r2SCAN with HSE06 band edges predicts that an Al-on-Sc substitution in rhombohedral Sc$_2$(CN$_2$)$_3$ (scandium carbodiimide) (R$\bar{3}$c) has a luminescence band width at 300 K for capture of an electron by the defect with charge +1 of 0.57 eV.
DD-RSH-CAM predicts that Zr on Li's site in ferroelectric LiNbO3 (R3c) has an emission linewidth at 300 K for hole capture by the +2 charge state of 0.64 eV.